- monoclinic AgCuIn2Te2Se2 (C2, #5), n-type carriers: r2SCAN + SOC (remark: The undoped crystal's own electrons and holes change the coefficient by 10 μV/K or more up to 10¹⁸ per cm³ at 600 K and up to 10¹⁹ at 900 K, and the second set's often at heavier doping and lower temperature too. Those values hang on the gap, and on giving electrons and holes the same relaxation time. r2SCAN usually makes a gap too narrow. HSE06 gives these bands a gap of 0.65 eV) maximum power factor per unit relaxation time (PF/τ) for Seebeck magnitudes ≥ 100 μV/K at 600 K 2.1 ×10¹⁰ W/(m K² s), maximum power factor per unit relaxation time (PF/τ) for Seebeck magnitudes ≥ 100 μV/K at 900 K 5.2 ×10¹⁰ W/(m K² s)
- cubic Ga3AlSb4 (P-43m, #215), n-type carriers: HSE06 + SOC maximum power factor per unit relaxation time (PF/τ) for Seebeck magnitudes ≥ 100 μV/K at 300 K 6.7 ×10¹⁰ W/(m K² s), maximum power factor per unit relaxation time (PF/τ) for Seebeck magnitudes ≥ 100 μV/K at 600 K 26 ×10¹⁰ W/(m K² s), maximum power factor per unit relaxation time (PF/τ) for Seebeck magnitudes ≥ 100 μV/K at 900 K 84 ×10¹⁰ W/(m K² s)